Calculated properties

We ran PBEsol on trigonal MgAs2O6 in P-31m and found that its unit cell volume is 90.55 Å³ and its number of formula units Z is 1.
When tetragonal ZnCdTe2 in P-4m2 is calculated with PBEsol, the unit cell volume is 123.9 Å³ and the number of atoms in the cell is 4.
When orthorhombic NbVS4 in Cmmm is calculated with PBEsol, the unit cell volume is 218.7 Å³ and the number of formula units Z is 2.
We ran PBEsol on tetragonal Sn2PbBaO6 in P4/mmm and found that its unit cell volume (Z = 1) is 137.6 Å³.
We ran MACE-MPA-0 (machine-learned potential) on tetragonal Sn2Mo in I4/mmm and found that its unit cell volume (Z = 2) is 117.4 Å³ and its volume per atom is 19.56 Å³.
When Si2GeO6 in Cm is calculated with PBEsol, the unit cell volume (18 atoms) is 157.3 Å³ and the volume per atom is 8.741 Å³.
When V3Zn4 in P63/m is calculated with r2SCAN, the unit cell volume (14 atoms) is 195.7 Å³.
When hexagonal Bi2VZr3Ta3 in P-62m is calculated with r²SCAN+SOC, the unit cell volume is 187.1 Å³ and the number of formula units Z is 1.
We ran PBEsol on cubic LaSi2 in P4132 and found that its unit cell volume (12 atoms) is 258.5 Å³.
When tetragonal PtVZr2N in P4/mmm is calculated with r2SCAN, the unit cell volume is 78.05 Å³ and the number of formula units Z is 1.
When orthorhombic PbCa2O4 in Pbam is calculated with r2SCAN, the unit cell volume (14 atoms) is 193.2 Å³.
When tetragonal RhRb2CsO4 in I-4m2 is calculated with PBEsol, the unit cell volume is 321.9 Å³ and the number of formula units Z is 2.
When orthorhombic Ca4TeSF4 in Cmmm is calculated with HSE06, the unit cell volume is 366.0 Å³ and the number of formula units Z is 2.
When rhombohedral AlAu2Ca in R-3m is calculated with MACE-MPA-0 (machine-learned potential), the unit cell volume (hexagonal axes, 12 atoms) is 260.8 Å³.
When triclinic PtNiS2 in P1 is calculated with r²SCAN+rVV10, the unit cell volume is 251.4 Å³ and the number of atoms in the cell is 16.
We ran PBEsol on trigonal Pt2Sc3 in P-3m1 and found that its unit cell volume (5 atoms) is 99.18 Å³.
We ran r2SCAN on orthorhombic NiTiB in Cmcm and found that its unit cell volume is 124.7 Å³, its number of atoms in the cell is 12 and its volume per atom is 10.39 Å³.
When hexagonal Sc2CsRbTe4 in P-6m2 is calculated with PBEsol, the unit cell volume is 268.5 Å³, the number of atoms in the cell is 8 and the volume per atom is 33.57 Å³.
We ran r2SCAN on monoclinic GaV3Ta2 in Cm and found that its unit cell volume (Z = 4) is 360.7 Å³.
When orthorhombic Hf2SiN4 in Pmma is calculated with r2SCAN, the unit cell volume (Z = 2) is 162.1 Å³.
When orthorhombic Ag4NiPa in Cmcm is calculated with r2SCAN, the unit cell volume (Z = 4) is 433.0 Å³.
We ran r2SCAN on orthorhombic TiAu2BaTe4 in I222 and found that its unit cell volume (16 atoms) is 543.7 Å³ and its volume per atom is 33.98 Å³.
We ran r2SCAN on orthorhombic BePrN in Cmcm and found that its unit cell volume is 189.2 Å³ and its number of atoms in the cell is 12.
We ran r²SCAN+D3(BJ) on SbN in C2/m and found that its unit cell volume is 245.8 Å³ and its number of formula units Z is 4.